Within r2SCAN, Ti2Ni3Cu3 [R32] is found to have a volume of the unit cell (hexagonal axes) of 292.5 Å³ and a number of atoms in the cell of 24.
Ti$_2$Sn [I4/mmm] was studied in r2SCAN-L, where its cell volume equals 109.7 Å³ and its number of atoms in the cell equals 6.
CO$_2$ [Pbcn] was studied in LDA, where its unit cell volume (12 atoms) equals 148.0 Å³ and its volume per atom equals 12.33 Å³.
Within LDA, B2 CoGa [Pm-3m] is found to have a unit cell volume (Z = 1) of 22.23 Å³.
La2Ag3Ga [Cm] was studied in r2SCAN, where its cell volume V equals 288.1 Å³, its number of formula units Z equals 2 and its volume per atom equals 24.01 Å³.
SrHgIn3 [I4mm] was studied in SevenNet-0 (machine-learned potential), where its volume of the conventional unit cell equals 292.7 Å³ and its number of formula units Z equals 2.
Within PBEsol, ScAu$_2$ [I4/mmm] is found to have a conventional cell volume (Z = 2) of 107.0 Å³.
Within r2SCAN+rVV10, CaMn2Sb2 [P-3m1] is found to have a unit cell volume of 129.8 Å³, a number of atoms in the cell of 5 and a volume per atom of 25.97 Å³.
GaIn3P2Sb2 [R3m] was studied in PBE, where its volume of the conventional unit cell (hexagonal axes, 24 atoms) equals 717.5 Å³.
InAl$_2$GaAsBi$_3$ [Pm] was studied in r2SCAN+D3(BJ)-ATM+SOC, where its cell volume V (8 atoms) equals 246.3 Å³.
Z phase (TaCrN) was studied in TPSS, where its unit cell volume equals 66.55 Å³ and its number of atoms in the cell equals 6.
Ca$_2$CoIrO$_6$ [P$\bar{1}$] was studied in r2SCAN+U, where its volume of the unit cell equals 115.7 Å³ and its number of formula units Z equals 1.
ScGaCO [P63mc] was studied in PBEsol, where its unit cell volume equals 94.33 Å³, its number of atoms in the cell equals 8 and its volume per atom equals 11.79 Å³.
BaTiPb2O6 [P4mm] was studied in r2SCAN, where its conventional cell volume (Z = 1) equals 147.2 Å³ and its volume per atom equals 14.72 Å³.
Within HSE06, Fe$_4$BiAs [Imma] is found to have a cell volume V (Z = 4) of 398.8 Å³.
C$_4$H$_6$N$_2$Se$_3$ [P2$_1$/c] was studied in HSE06+D3, where its cell volume (Z = 8) equals 1667 Å³.
Within r2SCAN+U, KNaMo$_2$O$_4$ [P6$_3$/mmc] is found to have a conventional cell volume of 203.8 Å³ and a number of atoms in the cell of 16.
Al3BN4 [P-43m] was studied in PBEsol, where its volume of the unit cell equals 73.83 Å³ and its number of formula units Z equals 1.
K$_3$ZnH$_5$ [I4/mcm] was studied in PBEsol, where its cell volume V equals 593.4 Å³ and its number of atoms in the cell equals 36.
litharge (PbO) was studied in r2SCAN+rVV10, where its unit-cell volume equals 79.68 Å³ and its number of formula units Z equals 2.
Within PBE, TlSr2I5 [I4cm] is found to have a unit cell volume of 1327 Å³ and a number of atoms in the cell of 32.
Within PBEsol, Mg$_4$Ag$_2$Au$_4$InHg [P2/m] is found to have a unit cell volume of 215.2 Å³ and a number of formula units Z of 1.
Hg$_3$(AsO$_4$)I [Pc] was studied in r2SCAN, where its conventional cell volume equals 325.1 Å³, its number of formula units Z equals 2 and its volume per atom equals 18.06 Å³.
Within r2SCAN+SOC, Ta8Rh [I4/mmm] is found to have a unit cell volume of 313.7 Å³ and a number of atoms in the cell of 18.